DFT results

Crystal, Space group, Case, Method, Remark, Result
alpha-PbO2-type magnesium fluoride, -, Be_i, "r2SCAN, against HSE06's band edges", -, "defect's donor level, below the conduction-band bottom 1.48 eV; defect's deepest level, from the nearer band edge 1.85 eV"
Sr2AuP, P21/m, W on P's site, "r2SCAN+rVV10, against HSE06's band edges", -, "defect's donor level, below the conduction-band bottom 0.32 eV; defect's deepest level, from the nearer band edge 0.59 eV"
ZnIn2SnO6, "R3, No. 146", Fe_Sn, "r2SCAN, against HSE06's band edges", -, "defect's donor level, below the conduction-band bottom 1.01 eV; defect's acceptor level, above the valence-band top 2.07 eV; defect's deepest level, from the nearer band edge 1.01 eV"
MgAl2GeN4, "I-42m, No. 121", Se_i, "r2SCAN, against HSE06's band edges", -, "defect's donor level, below the conduction-band bottom 2.32 eV; defect's acceptor level, above the valence-band top 4.26 eV; defect's deepest level, from the nearer band edge 2.32 eV"
Cu3PSe2S2, "Pc, No. 7", H_i, "r2SCAN, against HSE06's band edges", -, "defect's donor level, below the conduction-band bottom 0.88 eV; defect's deepest level, from the nearer band edge 0.74 eV; defect's acceptor level, above the valence-band top 0.74 eV; formation energy of interstitial H⁺ at the valence-band top 1.09 eV"
LiZn8Be6AlS16, "P1, No. 1", P_S, "r2SCAN+rVV10, against HSE06's band edges", -, "defect's donor level, below the conduction-band bottom 3.51 eV; defect's acceptor level, above the valence-band top 1.66 eV; defect's deepest level, from the nearer band edge 1.66 eV; peak energy of the acceptor's emission 2.32 eV; defect's classical barrier to capture 2.79 eV"
ordered In0.5Al0.5P, "P-4m2, No. 115", Ag_In, "r2SCAN, against HSE06's band edges", -, "defect's donor level, below the conduction-band bottom 2.00 eV; defect's deepest level, from the nearer band edge 1.10 eV; peak of the defect's emission 0.93 eV; defect's classical barrier to capture 1.31 eV"
ilmenite-type zinc metatitanate, "R-3, No. 148", Li_i, "r2SCAN, against HSE06's band edges", -, "defect's donor level, below the conduction-band bottom 0.70 eV; defect's deepest level, from the nearer band edge 0.70 eV"
In2AlSb3, I-4m2, interstitial Cu, a hydrogen-like model (on r2SCAN+rVV10's band mass), a hydrogen-like estimate, "defect's donor level, below the conduction-band bottom 0.00 eV; defect's deepest level, from the nearer band edge 0.00 eV"
YAl2N3, "Cmc21, No. 36", S_i, "r2SCAN, against HSE06's band edges", -, "defect's donor level, below the conduction-band bottom 2.48 eV; defect's deepest level, from the nearer band edge 0.90 eV"
ordered AgInSe1.5S0.5, "C2, No. 5", Si_Se, "r2SCAN+rVV10, against HSE06's band edges", -, "defect's donor level, below the conduction-band bottom 1.02 eV; defect's acceptor level, above the valence-band top 0.78 eV; defect's deepest level, from the nearer band edge 0.38 eV"
monoclinic zirconia, "P21/c, No. 14", vanadium replacing Zr, "r2SCAN, against HSE06's band edges", -, "defect's donor level, below the conduction-band bottom 3.08 eV; defect's acceptor level, above the valence-band top 2.75 eV; defect's deepest level, from the nearer band edge 2.45 eV; peak of the defect's emission 1.91 eV; defect's classical barrier to capture 1.07 eV"
TiGe2O6, "P-31m, No. 162", F_i, "r2SCAN, against HSE06's band edges", -, "defect's donor level, below the conduction-band bottom 1.37 eV; defect's acceptor level, above the valence-band top 2.38 eV; defect's deepest level, from the nearer band edge 1.37 eV"
SiO2, Ibam, N on O's site, "r2SCAN, against HSE06's band edges", -, "defect's donor level, below the conduction-band bottom 6.44 eV; defect's acceptor level, above the valence-band top 3.64 eV; defect's deepest level, from the nearer band edge 3.64 eV; peak of the defect's emission 2.62 eV; defect's classical barrier to capture 1.26 eV"
cubic strontium titanate, -, Te_Ti, "r2SCAN, against HSE06's band edges", -, "defect's donor level, below the conduction-band bottom 0.03 eV; defect's deepest level, from the nearer band edge 0.03 eV"
MgHgZn2Te4, I-4, interstitial H, "r2SCAN+rVV10, against HSE06's band edges", -, "defect's donor level, below the conduction-band bottom 0.71 eV; defect's acceptor level, above the valence-band top 1.06 eV; defect's deepest level, from the nearer band edge 0.71 eV; formation energy of interstitial H⁺ at the valence-band top 0.91 eV"